compound; space group; functional; remark; result
β-cristobalite SiO2; I-42d; r2SCANh; -; cell volume V (12 atoms) 180.7 Å³
BaAg2SnSSe3; Cm; PBEsol; -; unit cell volume (16 atoms) 423.9 Å³
Sc2TiInO6; R3, No. 146; MACE-MPA-0 (machine-learned potential); -; conventional cell volume (hexagonal axes, Z = 3) 358.2 Å³
Mg4ZnSSe4; P1; PET-MAD-S 1.6 (machine-learned potential); -; "volume of the unit cell 248.4 Å³; number of formula units Z 1"
In2GeO; I-42d, No. 122; MACE-MPA-0 (machine-learned potential); -; volume of the unit cell (Z = 4) 356.8 Å³
Tm2ZnS4; Pnma, No. 62; revPBE+D3; -; cell volume V (Z = 4) 628.9 Å³
indium; R-3m, No. 166; PBE+rVV10L; doubtful: it relaxed to a cell whose proportions differ from the given one's by over 8%; "cell volume V (hexagonal axes) 80.62 Å³; number of atoms in the cell 3"
BaHfP2O8; P-3m1; MACE-MPA-0 (machine-learned potential); -; "unit cell volume 188.1 Å³; number of formula units Z 1; volume per atom 15.67 Å³"
Ti2Pt2GeSi; P-4m2, No. 115; PBEsol; -; "volume of the unit cell 101.5 Å³; number of formula units Z 1; volume per atom 16.91 Å³"
V3Ir5; Amm2, No. 38; r²SCAN; -; cell volume (16 atoms) 220.3 Å³
Ba2Au6Ga; P-3m1, No. 164; r²SCAN; -; unit cell volume (9 atoms) 211.1 Å³
BaCa3O4; I4/mmm, No. 139; HSE06; -; "unit cell volume 254.1 Å³; number of formula units Z 2"
La2Ir2Al3; C2/m, No. 12; r²SCAN; -; volume of the conventional unit cell (Z = 2) 293.3 Å³
trirutile-type magnesium tantalate; -; PET-OMat-S (machine-learned potential); -; "conventional cell volume 211.2 Å³; number of formula units Z 2; volume per atom 11.74 Å³"
AlNbN2Br2; Pm; MACE-MPA-0+D3(BJ) (machine-learned potential); doubtful: it relaxed to a cell whose proportions differ from the given one's by over 8%; cell volume V (6 atoms) 112.6 Å³
Mn2Pt5Co; P3m1, No. 156; MACE-MPA-0 (machine-learned potential); -; cell volume V (Z = 1) 118.1 Å³
TlHfTe2; P-3m1; r2SCAN+rVV10; -; "unit-cell volume 119.9 Å³; number of atoms in the cell 4; volume per atom 29.98 Å³"
YAgNiGe2; I-4m2; r²SCAN; -; "conventional cell volume 177.0 Å³; number of atoms in the cell 10"
Cs4OF; C2/m; r2SCAN+rVV10; -; "unit-cell volume 537.6 Å³; number of formula units Z 2; volume per atom 44.80 Å³"
TaNb2; Cmcm; PET-MAD-S 1.6 (machine-learned potential); -; "cell volume 218.8 Å³; number of atoms in the cell 12"
TiPtSe4; P-3m1, No. 164; r2SCAN+D3(BJ); -; unit cell volume (Z = 1) 130.6 Å³
YPtCrO5; P2_1/c, No. 14; r2SCAN+U; -; "volume of the conventional unit cell 353.6 Å³; number of formula units Z 4; volume per atom 11.05 Å³"
WTcO4; I41md; r²SCAN; -; cell volume V (24 atoms) 264.2 Å³
Cr3Si-type Mo3Pt; -; LDA; -; "cell volume 119.1 Å³; number of formula units Z 2"
Sn3Si2; Cm; PET-OMat-S (machine-learned potential); -; "cell volume V 592.0 Å³; number of formula units Z 4"
Hf5Ni5Al3Sb2; C2; r²SCAN; -; "unit cell volume 533.1 Å³; number of formula units Z 2"
Hg4Se2STe; Pm, No. 6; PBEsol; -; unit-cell volume (8 atoms) 234.3 Å³
Mg6Ag5Au; Cmmm; r²SCAN; -; unit cell volume (Z = 2) 430.1 Å³
MnP-type chromium phosphide; -; r²SCAN; -; "unit cell volume (Z = 4) 95.76 Å³; volume per atom 11.97 Å³"
PbThCl3F3; P-6; HSE06; -; unit-cell volume (Z = 1) 173.0 Å³
Pt2CdZn; Pmmm, No. 47; PBEsol; -; "unit cell volume 61.43 Å³; number of formula units Z 1; volume per atom 15.36 Å³"
InAl2N3; Imm2, No. 44; PBEsol; -; "cell volume 143.0 Å³; number of formula units Z 2"